{"formula": "CaAg3", "sg": "I4/mmm", "xc": "r2SCAN", "unit cell volume [Å³]": 163.1, "number of atoms in the cell": 8}